Simulation summary

We ran DFT (PBEsol) on RaZn2P2 (P-3m1, #164) and found that its directionally averaged hole effective mass (harmonic mean) is 0.202 m_e.
When Li2ZnGeSe4 (Pmn2_1, #31) is calculated with r2SCAN meta-GGA, the directionally averaged hole effective mass (harmonic mean) is 0.632 m_e.
We ran rVV10 on C4H12Sn (Pnma, #62) (remark: doubtful) and found that its directionally averaged hole effective mass (harmonic mean) is 4.887 m_e.
When RbBa2TlI6 (R3) is calculated with r²SCAN+D4 (remark: doubtful), the directionally averaged hole effective mass (harmonic mean) is 3.039 m_e.